DFT results

triclinic Ti15VO24 in P1
functional: HSE06
theoretical bandgap: 1.70 eV